Calculated properties

compound  space group  functional  result
cubic PdGe2  Fm-3m, #225  r2SCAN meta-GGA  averaged Pd self-IFC 98 N/m; averaged Ge self-IFC 90 N/m
monoclinic Ni2MnPtO8  P2/m, #10  r²SCAN+U  averaged Ni self-IFC 351 N/m; averaged Mn self-IFC 302 N/m; averaged Pt self-IFC 673 N/m; averaged O self-IFC 217 N/m
hexagonal zinc(II) oxide  P63mc, #186  r2SCAN meta-GGA  averaged Zn self-IFC 176 N/m; averaged O self-IFC 206 N/m
tetragonal TaMoN  P4/nmm, #129  r2SCAN meta-GGA  averaged Ta self-IFC 268 N/m; averaged Mo self-IFC 328 N/m; averaged N self-IFC 238 N/m
rhombohedral Ba2NF  R-3m, #166  r2SCAN meta-GGA  averaged Ba self-IFC 78 N/m; averaged N self-IFC 59 N/m; averaged F self-IFC 24 N/m
cubic Hg3Te2Cl2  I213, #199  r²SCAN+rVV10  averaged Hg self-IFC 84 N/m; averaged Te self-IFC 123 N/m; averaged Cl self-IFC 26 N/m
orthorhombic LiSr3As2H  Pnma, #62  r2SCAN meta-GGA  averaged Li self-IFC 50 N/m; averaged Sr self-IFC 71 N/m; averaged As self-IFC 74 N/m; averaged H self-IFC 41 N/m
tetragonal GaCrTeO6  P42nm, #102  r²SCAN+U  averaged Ga self-IFC 266 N/m; averaged Cr self-IFC 380 N/m; averaged Te self-IFC 714 N/m; averaged O self-IFC 265 N/m